{"formula": "SnS, doped with 10^19.7 cm⁻³ Na, grown at 400 °C with anion share 1", "xc": "VASP (PBEsol with hybrid band edges)", "remark": "in holes, at the solubility limit", "base-10 logarithm of the doping limit per cm³": 20.00}
{"formula": "beryllium-doped GaAs with a dopant concentration of 10^18.45 cm⁻³, grown at 1000 °C and anion share 0.65", "xc": "VASP (PBEsol with hybrid band edges)", "remark": "in holes, at the solubility limit", "base-10 logarithm of the doping limit per cm³": 20.35}